{"formula": "Ba₂BiO₆Ta", "sg": "R3̄, rhombohedral", "xc": "r2SCAN shifted to the HSE06 gap", "photon energy at which the direct absorption coefficient reaches 1 μm⁻¹ [eV]": 3.67, "calculated offset of the absorption onset above the band gap [eV]": 0.06, "photon energy at which the direct absorption coefficient reaches 10 μm⁻¹ [eV]": 4.25, "α_direct at λ = 589 nm [per μm]": 0.00, "photovoltaic efficiency limit of a 0.5 μm film from direct optical transitions [%]": 0.6}
{"formula": "Fm-3m ZrN(100) on P212121 Ag2SiO3(001)", "xc": "r2SCAN+rVV10 with HSE06 band edges", "remark": "this method failed a lab check: a barrier's change between two metals on one substrate", "n-type Schottky barrier [eV]": 0.41, "p-type Schottky barrier [eV]": 1.61}
{"formula": "CdGe₂O₇Ra₂", "sg": "P4̄2₁m, tetragonal", "xc": "r²SCAN", "Vzz(Ra) [×10²¹ V/m²]": -21.5, "asymmetry parameter η of the Ra EFG tensor": 0.10, "Vzz(Cd) [×10²¹ V/m²]": 9.01, "asymmetry parameter η of the Cd EFG tensor": 0.00, "Vzz(Ge) [×10²¹ V/m²]": 8.78, "asymmetry parameter η of the Ge EFG tensor": 0.83}
{"formula": "KN₂Np", "sg": "C2/m, monoclinic", "case": "at a temperature of 600 K", "xc": "r²SCAN", "third-order anharmonic force in classically sampled thermal configurations as a percent of the harmonic force": 22, "Γ_4ph as a percentage of Γ_total for heat-carrying phonons": 13, "coherence contribution to lattice thermal conductivity in percent": 4}